| Compound | Space group | Functional | S_vib at 50 K [J/(mol K)] | S_vib at 100 K [J/(mol K)] | S_vib at 200 K [J/(mol K)] | S_vib at 298 K [J/(mol K)] | S_vib at 600 K [J/(mol K)] | S_vib at 1000 K [J/(mol K)] | measured |
|---|---|---|---|---|---|---|---|---|---|
| tin germanide Sn₃Ge | P4̄m2, tetragonal | r²SCAN | 27.6 | 66.8 | 124.0 | 161.6 | 229.6 | 280.4 | - |
| TlTbP₂Se₆ | P2₁, monoclinic | r2SCAN+rVV10 | 69 | 164 | 296 | 384 | 550 | 676 | - |
| tetragonal Ni₃P | - | r²SCAN | 6.0 | 27.6 | 72.4 | 106.4 | 172.0 | 222.0 | standard entropy 106.3 J/(mol K) (298 K) |
| palladium telluride Pd₂Te₃ | P3̄m1, trigonal | r2SCAN+rVV10 | 33.5 | 90.0 | 166.5 | 214.5 | 300.5 | 364.0 | - |
| MgZr2O5 | Cmcm | r²SCAN | 6.4 | 29.6 | 89.6 | 144.0 | 263.2 | 360.0 | - |
| perovskite ErCrO₃ | - | r2SCAN+U | 5.5 | 21.0 | 57.5 | 91.0 | 165.5 | 226.0 | - |
| magnesium manganese oxide Mg₈Mn₃O₁₁ | R3̄m, rhombohedral | r2SCAN+U | 7 | 48 | 202 | 352 | 684 | 953 | - |
| gadolinium iron oxide Gd₃FeO₆ | Cmc2₁, orthorhombic | r2SCAN+U | 16 | 59 | 148 | 222 | 377 | 500 | - |
| Sr5Bi2Te2S6 | P-3m1 | r2SCAN+rVV10 | 78 | 218 | 429 | 568 | 825 | 1014 | - |
| Na4Sn2Si3O12 | R-3c | r²SCAN | 29 | 111 | 279 | 416 | 714 | 964 | - |
| LiPdAl₂ intermetallic | Fm3̄m, cubic | r²SCAN | 6.0 | 24.4 | 65.2 | 97.2 | 161.6 | 211.2 | - |
| yttrium aluminum chromium oxide Y₃Al₃Cr₂O₁₂ | Ia3̄d, cubic | r2SCAN+U | 8 | 52 | 178 | 302 | 588 | 828 | - |
| blossite (Cu₂V₂O₇) | - | r²SCAN | 24 | 69 | 160 | 233 | 393 | 525 | - |
| yttrium tungsten boride YWB₄ | Pbam, orthorhombic | r²SCAN | 3.0 | 16.2 | 50.4 | 83.4 | 165.6 | 236.4 | - |
| hafnium titanium oxide HfTi₃O₈ | P1̄, triclinic | r²SCAN | 8 | 37 | 118 | 194 | 370 | 514 | - |
| valentinite (Sb₂O₃) | - | r²SCAN | 18.5 | 45.5 | 92.0 | 129.0 | 205.5 | 266.5 | standard entropy 123 J/(mol K) (valentinite, 298.15 K) |